DFT results

r2SCAN run on tetragonal Mg6InSn (P4/mmm) finished: In-5s N(EF) per eV per In atom = 0.054, In-5p N(EF) per eV per In atom = 0.72, Sn-5s N(EF) per eV per Sn atom = 0.041, Sn-5p N(EF) per eV per Sn atom = 0.44
r2SCAN run on monoclinic Y2Rh2Ge (C2/c) finished: Y-4d N(EF) per eV per Y atom = 0.71, Rh-4d N(EF) per eV per Rh atom = 0.44, Ge-4s N(EF) per eV per Ge atom = 0.033, Ge-4p N(EF) per eV per Ge atom = 0.47